First-principles data

tetragonal ordered Si0.5Ge0.5 in I-4m2 / GFN1-xTB (tight binding) / volume of the unit cell (4 atoms) 71.55 Å³ / volume per atom 17.89 Å³
orthorhombic Tb2Cr3Ru in Ama2 / DFT (PBE) / conventional cell volume (24 atoms) 427.0 Å³
monoclinic Ta6C5 in C2/m / hybrid DFT (HSE06) / unit cell volume (22 atoms) 261.4 Å³
tetragonal Zn4O3S in I-42m / DFT (r2SCAN) / unit cell volume (Z = 2) 215.4 Å³ / volume per atom 13.46 Å³
CaPbZr2O6 in Pmm2 / DFT (PBE) / unit cell volume 147.2 Å³ / number of atoms in the cell 10
Pd6Ga in R-3m / DFT (r2SCAN) / unit-cell volume (hexagonal axes, Z = 3) 312.3 Å³
trigonal Ba3Ta2VO9 in P-3m1 / r²SCAN+U / conventional cell volume 205.8 Å³ / number of atoms in the cell 15
CdHgS2 in P-4m2 / PBEsol+D3(BJ) / volume of the conventional unit cell 97.57 Å³ / number of formula units Z 1
hexagonal YZr3 in P63/mmc / optB88-vdW / unit cell volume 198.6 Å³ / number of atoms in the cell 8 / volume per atom 24.82 Å³
HfIrRhIn in I-4m2 / DFT (r2SCAN) / volume of the unit cell (Z = 2) 134.0 Å³
CoPd4Ni2Fe in P4mm / MACE-MPA-0 (machine-learned potential) / cell volume (8 atoms) 107.9 Å³
hcp yttrium in P63/mmc / PET-OMat-S (machine-learned potential) / conventional cell volume (2 atoms) 65.71 Å³
trigonal CdSnSeTe in P3m1 / PET-OMAD-S (machine-learned potential) / cell volume 131.7 Å³ / number of atoms in the cell 4
rhombohedral Zr6CAs in R-3 / MS-B86bl / unit cell volume (hexagonal axes) 485.6 Å³ / number of formula units Z 3
tetragonal Mg2PbSbBr3 in P4/mmm / PET-OMat-S (machine-learned potential) / unit-cell volume 215.6 Å³ / number of atoms in the cell 7
monoclinic Ac4Ti4O11 in Pm / r²SCAN+U / cell volume V (19 atoms) 262.4 Å³